First-principles data

* hexagonal TaHfCAs (P-6m2, #187): DFT-r2SCAN unit cell volume 118.9 Å³, number of formula units Z 2
* cubic PbPtMgLi (F-43m, #216): DFT-HSE06 unit cell volume 284.8 Å³, number of atoms in the cell 16